Simulation summary

1. Ga8Rh3Yb3 (Immm): r2SCAN meta-GGA DOS at the Fermi level 0.71 per eV per atom
2. Pu2HgBr6 (C2/m): HSE06 hybrid DFT theoretical direct band gap 2.01 eV
3. Mg3YLu2Ir2Au (Amm2): HSE06 hybrid DFT density of states N(E) averaged over approximately EF ± 0.2 eV 0.424 states/eV per atom
4. cubanite (Fe2CuS3) (Pnma): HSE06 hybrid DFT theoretical E_gap 1.77 eV
5. Fe3Rh3Ir2 (Pmmm): r2SCAN meta-GGA NN Fe–Ir separation 2.59 Å, NN Fe–Rh separation 2.59 Å, shortest Rh–Rh distance 2.68 Å
6. BiK3F6 (P21/c): r2SCAN meta-GGA K 3p electron count per atom (filled states) 6.0, mean energy of the filled potassium 3p states measured from the valence band edge -11.06 eV, Bi 6s electron count per atom (filled states) 1.8, mean energy of the filled bismuth 6s states measured from the valence band edge -7.07 eV, Bi 6p electron count per atom (filled states) 1.0, mean energy of the filled bismuth 6p states measured from the valence band edge -3.77 eV
7. Sc4MgAl3 (P4/mmm): r2SCAN meta-GGA Sc 3d electron count per atom (filled states) 2.0, Sc 3d-band center vs. EF (occupied states) -1.54 eV, Al 3p electron count per atom (filled states) 2.6, Al 3p-band center vs. EF (occupied states) -2.38 eV
8. TiLa4O4Se4 (C2/m), CB electrons: r²SCAN+SOC (remark: The undoped crystal's own electrons and holes change the coefficient by 10 μV/K or more up to 10¹⁸ per cm³ at 600 K and up to 10¹⁹ at 900 K, and the second set's often at heavier doping and lower temperature too. Those values hang on the gap, and on giving electrons and holes the same relaxation time. r2SCAN usually makes a gap too narrow. HSE06 gives these bands a gap of 1.42 eV) S at carrier concentration 1e+18 cm⁻³ and T = 300 K -609 μV/K, S at carrier concentration 1e+19 cm⁻³ and T = 300 K -411 μV/K, S at carrier concentration 1e+20 cm⁻³ and T = 300 K -212 μV/K, S at carrier concentration 1e+21 cm⁻³ and T = 300 K -12 μV/K
9. In3PdRh2 (P4/mmm): r2SCAN meta-GGA (remark: metallic, and in good metals electrons carry most of the heat) B/G 3.30, longitudinal sound velocity 4.52 km/s, S-wave velocity VS 2.10 km/s, average acoustic velocity 2.36 km/s, characteristic Debye temperature Θ 275 K, minimum lattice contribution to the thermal conductivity 0.74 W/m-K
10. Ru2Ca2Ge2C (C2/m): r2SCAN meta-GGA real part of the dielectric function at 633 nm 6.3, imaginary part of the dielectric function at 633 nm 13
11. AlO2H (Pca21): HSE06 hybrid DFT theoretical direct band gap 8.00 eV
12. RuSi (P4/nmm): TM density of states N(E) averaged over approximately EF ± 0.4 eV 0.542 states/eV per atom
13. LiTl3F4 (Pmn21): r2SCAN meta-GGA formation energy relative to the convex hull 46 meV per atom, cohesive energy 3.58 eV per atom, D_calc 7.47 g/cm^3, formation enthalpy with spin-orbit coupling -2.094 eV per atom
14. C22H12N4 (P-1): r²SCAN+rVV10 average electron effective mass 4.10 m_e
15. MnNa2Ge2Se6 (I4/mcm): r²SCAN+rVV10 total magnetic moment per atom 0.00 μ_B/atom
16. PbGeO3 (R-3): HSE06+D3 ω_max(Γ) in HSE06 without LO-TO splitting 743 cm-1, HSE06 IR intensity ratio I_max/ΣI 56 %, HSE06 integrated intensity of the strongest infrared band 2369 km/mol per formula unit, volume-normalized sum of all IR mode intensities calculated with HSE06 57.49 km/mol per Å³, wavenumber of the most intense infrared band calculated with HSE06 491 cm-1
17. IrMgLaGe2 (I-4m2): r2SCAN meta-GGA shortest Ge–Ge distance 2.58 Å, NN Ir–Ge separation 2.58 Å, NN Mg–Ge separation 2.58 Å, NN La–Ge separation 3.24 Å
18. MgZnSi2P4 (I-4), (101) surface, ending in half a plane of P over Mg: r2SCAN meta-GGA E_vac − EF 3.83 eV
19. C7H14ClN10O6Pr (P-1): r²SCAN+rVV10 (remark: 4f levels left out) formation energy relative to the convex hull 208 meV per atom, D_calc 2.28 g/cm^3
20. SnScAuS3 (Cmcm): r2SCAN meta-GGA one-dimensional rms displacement of Au atoms at 298 K 0.118 Å, one-dimensional rms displacement of Sc atoms at 298 K 0.116 Å, one-dimensional rms displacement of Sn atoms at 298 K 0.141 Å, one-dimensional rms displacement of S atoms at 298 K 0.103 Å
21. In3CoLa3Ge2 (P-62m): r2SCAN meta-GGA (remark: metallic, and in good metals electrons carry most of the heat) B/G 1.54, longitudinal sound velocity 4.20 km/s, S-wave velocity VS 2.48 km/s, average acoustic velocity 2.74 km/s, characteristic Debye temperature Θ 281 K, minimum lattice contribution to the thermal conductivity 0.60 W/m-K
22. In3Zr3Mg2 (C222): MACE-MPA-0 (machine-learned potential) formation energy from the elements -0.10 eV per atom
23. AlPt12Mn3 (P4/mmm): r2SCAN meta-GGA ⟨q_Bader⟩(Mn) 1.12 e, ⟨q_Bader⟩(Pt) -0.46 e, ⟨q_Bader⟩(Al) 2.19 e
24. Co2FeAl0.5Si0.5 (Fm-3m), chemically disordered alloy: r2SCAN meta-GGA E_mix -20.7 meV per atom, regular-solution coefficient of the mixing energy -0.331 eV per shared site, net spin magnetization 1.37 μ_B/atom, D_calc 7.50 g/cm^3, relative volume deviation from Vegard's law -0.1 %